With r2SCAN+rVV10, we obtain for tetragonal BiSc₄Te₃ in I4/mmm an energy above the hull (EAH) of 56 meV/atom, an E_coh of 4.55 eV per atom, a DOS at E_F of 0.62 per eV per atom, a bare linear specific-heat coefficient γ_b of 11.68 mJ/(mol K²), a ρ of 6.27 g/cm³ and an energy of formation including the spin-orbit interaction of -1.176 eV per atom.
Calculations on La6Pd13Zn4 in Im-3m with DFT-r2SCAN yield a heat capacity at constant volume (50 K) of 278 J/(mol K), a heat capacity at constant volume (100 K) of 460 J/(mol K), a heat capacity at constant volume (200 K) of 540 J/(mol K), a heat capacity at constant volume (298 K) of 559 J/(mol K), a heat capacity at constant volume (600 K) of 570 J/(mol K) and a heat capacity at constant volume (1000 K) of 573 J/(mol K).
Calculations on cubic InNiSb(110) in F4̄3m (6.6-Å-thick slab) with PBEsol+DMFT yield a Sommerfeld constant of 4.476 mJ/(mol K²).
With DFT-r2SCAN, we obtain for hexagonal Zr₄InC₃ in P6₃/mmc an energy above the hull (EAH) of 0.0 meV/atom, an E_coh of 6.94 eV per atom, a DOS at E_F of 0.21 per eV per atom, a bare linear specific-heat coefficient γ_b of 3.92 mJ/(mol K²) and a ρ of 6.79 g/cm³.
Calculations on orthorhombic Ca₂YZn₃ in Cmmm with DFT-r2SCAN yield an energy above the hull (EAH) of 22 meV/atom, an E_coh of 2.41 eV per atom, a DOS at E_F of 0.57 per eV per atom, a bare linear specific-heat coefficient γ_b of 8.04 mJ/(mol K²) and a ρ of 4.27 g/cm³.
Calculations on tetragonal EuBi₂O₄I in P4/mmm with DFT-r2SCAN yield a heat capacity at constant volume (50 K) of 55.2 J/(mol K), a heat capacity at constant volume (100 K) of 99.2 J/(mol K), a heat capacity at constant volume (200 K) of 151.2 J/(mol K), a heat capacity at constant volume (298 K) of 173.6 J/(mol K), a heat capacity at constant volume (600 K) of 192.0 J/(mol K) and a heat capacity at constant volume (1000 K) of 196.8 J/(mol K).
Calculations on hexagonal ZrMn₆Ge₆ in P6/mmm with DFT-r2SCAN yield an energy above the hull (EAH) of 4 meV/atom, an E_coh of 4.00 eV per atom, a DOS at E_F of 0.27 per eV per atom, a bare linear specific-heat coefficient γ_b of 8.3 mJ/(mol K²) and a ρ of 7.74 g/cm³.
With r2SCAN+rVV10, we obtain for tetragonal Sr₂CuAu₃Sb₄ in P4̄m2 an energy above the hull (EAH) of 78 meV/atom, an E_coh of 3.60 eV per atom, a DOS at E_F of 0.29 per eV per atom, a bare linear specific-heat coefficient γ_b of 6.8 mJ/(mol K²), a ρ of 8.85 g/cm³ and an energy of formation including the spin-orbit interaction of -0.544 eV per atom.
Calculations on orthorhombic NbCo₈ in Immm with PBEsol+DMFT yield a Sommerfeld constant of 103.41 mJ/(mol K²).
When Pt (Fm-3m) is measured, the heat capacity is 25.4 J/(mol K) (300 K). Calculations on cubic Pt in Fm3̄m with DFT-r2SCAN yield a heat capacity at constant volume (50 K) of 11.2 J/(mol K), a heat capacity at constant volume (100 K) of 19.6 J/(mol K), a heat capacity at constant volume (200 K) of 23.4 J/(mol K), a heat capacity at constant volume (298 K) of 24.2 J/(mol K), a heat capacity at constant volume (600 K) of 24.8 J/(mol K) and a heat capacity at constant volume (1000 K) of 24.9 J/(mol K).
With PBEsol+DMFT, we obtain for trigonal Zr₃NbIn₂C₂ in P3m1 a Sommerfeld constant of 7.080 mJ/(mol K²).
Calculations on cubic LaAu₄Sb in F4̄3m with DFT-r2SCAN yield an energy above the hull (EAH) of 107 meV/atom, an E_coh of 3.85 eV per atom, a DOS at E_F of 0.17 per eV per atom, a bare linear specific-heat coefficient γ_b of 2.34 mJ/(mol K²), a ρ of 13.34 g/cm³ and an energy of formation including the spin-orbit interaction of -0.494 eV per atom.
With r2SCAN+rVV10, we obtain for monoclinic Rb₂SiS₃ in C2/m a heat capacity at constant volume (50 K) of 57.0 J/(mol K), a heat capacity at constant volume (100 K) of 91.8 J/(mol K), a heat capacity at constant volume (200 K) of 121.2 J/(mol K), a heat capacity at constant volume (298 K) of 133.8 J/(mol K), a heat capacity at constant volume (600 K) of 145.2 J/(mol K) and a heat capacity at constant volume (1000 K) of 148.2 J/(mol K).
In experiments on unstrained TiC (B1 (NaCl type), Fm-3m), the Sommerfeld coefficient is 0.51 mJ/(mol K²). Calculations on hexagonal TiC in P6̄m2 (constrained to the TiN lattice) with PBEsol+DMFT yield a Sommerfeld constant of 0.354 mJ/(mol K²).
With PBEsol+DMFT, we obtain for rhombohedral AuVS₂ in R3̄m (at 15 gigapascals) a Sommerfeld constant of 4.964 mJ/(mol K²).
With DFT-r2SCAN, we obtain for cubic ordered W₀.₇₅Mo₀.₂₅ in Pm3̄n a wavenumber of the lowest-lying optical phonon at the Brillouin zone centre (negative if imaginary) of 98.18 cm-1, an average linear CTE at 300 K of 4.330 ppm/°C, an average Grüneisen parameter at 300 K of 1.619, a molar heat capacity at constant pressure and 300 K of 23.98 J/(mol K) and an entropy at 298.15 K of 32.65 J/(mol K).
Calculations on monoclinic Ca₂NiP₂ in C2/m with DFT-r2SCAN yield an energy above the hull (EAH) of 47 meV/atom, an E_coh of 4.21 eV per atom, a DOS at E_F of 0.37 per eV per atom, a bare linear specific-heat coefficient γ_b of 4.40 mJ/(mol K²) and a ρ of 3.40 g/cm³.
With DFT-r2SCAN, we obtain for orthorhombic TiMoB in Cmcm an energy above the hull (EAH) of 3 meV/atom, an E_coh of 6.13 eV per atom, a DOS at E_F of 0.47 per eV per atom, a bare linear specific-heat coefficient γ_b of 3.36 mJ/(mol K²) and a ρ of 7.04 g/cm³.
Calculations on hexagonal YFeCo₃B in P6/mmm with DFT-r2SCAN yield an energy above the hull (EAH) of 74 meV/atom, an E_coh of 5.11 eV per atom, a DOS at E_F of 0.69 per eV per atom, a bare linear specific-heat coefficient γ_b of 9.72 mJ/(mol K²) and a ρ of 7.31 g/cm³.
Calculations on Sn3VSe3Te5 in P3m1 (on the lattice of Mo3VSe3Te5) with PBEsol+DMFT yield a Sommerfeld constant of 26.29 mJ/(mol K²).
With PBEsol+DMFT, we obtain for orthorhombic Ni₅Ge(010) in Cmmm (10.4-Å-thick slab) a Sommerfeld constant of 55.296 mJ/(mol K²).
With PBEsol+DMFT, we obtain for tetragonal Rh₅Ni₂ in I4/mmm (at 2 gigapascals) a Sommerfeld constant of 38.066 mJ/(mol K²).
With DFT-r2SCAN, we obtain for monoclinic AmSn(PO₄)₂ in C2/m an energy above the hull (EAH) of 101 meV/atom, an E_coh of 5.39 eV per atom, a DOS at E_F of 0.14 per eV per atom, a bare linear specific-heat coefficient γ_b of 4.0 mJ/(mol K²), a ρ of 5.67 g/cm³ and an energy of formation including the spin-orbit interaction of -2.443 eV per atom.
With DFT-r2SCAN, we obtain for cubic Cr₄RuPt in F4̄3m an energy above the hull (EAH) of 281 meV/atom, an E_coh of 4.20 eV per atom, a DOS at E_F of 0.53 per eV per atom, a bare linear specific-heat coefficient γ_b of 7.50 mJ/(mol K²), a ρ of 11.37 g/cm³ and an energy of formation including the spin-orbit interaction of 0.122 eV per atom.